compound & space group & case & functional & median mean free path of heat carriers [nm] & median group velocity vg of the heat carriers [km/s] & median lifetime of heat-carrying phonons [ps] \\
\hline
tetragonal Al3 Ti1 & I4/mmm & at 300 K & r2SCAN & 34 & 3.6 & 10 \\
monoclinic Cu1 In1 Mg1 Te3 & Cm & at 300 K & r²SCAN+rVV10 & 110 & 1.8 & 61 \\
3R-AgScO2 & - & at 300 K & r2SCAN & 50 & 4.0 & 12 \\
chalcopyrite ZnGeSb2 & - & at 300 K & r²SCAN+rVV10 & 240 & 2.2 & 110 \\
monoclinic Mn1 O7 P2 Zn1 & P2_1/c & at 300 K & r²SCAN+U & 27 & 3.3 & 6.7 \\
BiMn2O5 & Pbam & at 300 K & r²SCAN+U & 43 & 2.6 & 18 \\
Li2NiW2O8 & P-1 & at 600 K & r²SCAN+U & 12 & 2.8 & 3.8 \\
rhombohedral Pt1 Se2 & R-3m & at 600 K & r²SCAN+rVV10 & 92 & 2.5 & 25 \\